Simulation summary

Q: What does MGGAC give for ZrAl3-type MnPd₃ (remark: other calculations of this phase find no net moment)?
A: The net moment is 5.06 μB/formula unit.

Task: estimate the r²SCAN result for B₂IrRh (P6̄m2).
Answer: total magnetic moment 0.00 μB/formula unit

Q: What does r²SCAN give for L12 Fe₃Ga?
A: The net moment per formula unit is 7.26 μB.

Q: What does LDA give for AlFeHfRu (F4̄3m) (remark: other calculations of this phase find no net moment)?
A: The net moment is 0.69 μB/formula unit.

Task: estimate the r²SCAN result for In₂MoO₃ (P3).
Answer: net moment 0.00 μB/formula unit

Task: estimate the r²SCAN result for Ga₂Ir₃Mn₂Os (P4̄m2).
Answer: total magnetic moment 0.00 μB per formula unit

Task: estimate the r²SCAN+U result for CoKO₇P₂ (P2₁/c).
Answer: net moment per formula unit 0.00 μB

Q: What does PBEsol give for CaBe2Ge2-type Co₂P₂U (remark: doubtful; other calculations of this phase find no net moment)?
A: The total magnetic moment is 2.15 μB/formula unit.

Task: estimate the r²SCAN result for CoIr (P6̄m2).
Answer: magnetic moment 2.6 μB/formula unit

Q: What does r²SCAN give for NOZr₆ (R3̄)?
A: The total spin moment is 0.00 μB/formula unit.

Q: What does r²SCAN+rVV10 give for CsHg₃Pt (Pm3̄m)?
A: The net magnetic moment is 0.00 μB/formula unit.

Q: What does r²SCAN+rVV10 give for CdI₂ (R3̄m)?
A: The total magnetic moment is 0.00 μB per formula unit.

Task: estimate the vdW-DF2 result for Co₂Ir₃Ru₂ (C2/m) (remark: another spin order may be lower).
Answer: magnetic moment 2.64 μB per formula unit

Task: estimate the r²SCAN+rVV10 result for H₈Ni₃O₁₂P₂ (P2₁/c) (remark: another spin order may be lower).
Answer: net magnetic moment 6.0 μB/formula unit

Q: What does MS1 give for Co₃IrNi₂ (P2/m) (remark: another spin order may be lower)?
A: The total magnetic moment is 6.93 μB per formula unit.

Q: What does r²SCAN+rVV10 give for Sc2Te2S (Pbcn)?
A: The magnetic moment is 0.00 μB per formula unit.

Q: What does r²SCAN+rVV10 give for Ag₂HgS₄Sn (I4̄2m)?
A: The magnetic moment is 0.00 μB per formula unit.

Q: What does r²SCAN+rVV10 give for As₃CsMg₂Mn₂ (P4mm)?
A: The total magnetic moment is 0.00 μB per formula unit.

Task: estimate the r²SCAN result for O₄TaTi (Cmmm).
Answer: magnetic moment 0.79 μB per formula unit

Task: estimate the PBE result for Fe₄MnV (P6₃mc) (remark: doubtful; another spin order may be lower).
Answer: total magnetization per formula unit 7.68 μB

Q: What does r²SCAN give for As₄CdSn₂Zn (I4̄)?
A: The magnetic moment is 0.00 μB per formula unit.

Task: estimate the LDA result for GaGd₄S₉Sb (Aea2).
Answer: total magnetization per formula unit 0.00 μB

Task: estimate the r²SCAN result for Fe₃Se₄ (I4₁).
Answer: total spin moment 0.00 μB/formula unit

Q: What does r²SCAN give for Ge₂NiY (Cmcm)?
A: The magnetic moment is 0.00 μB per formula unit.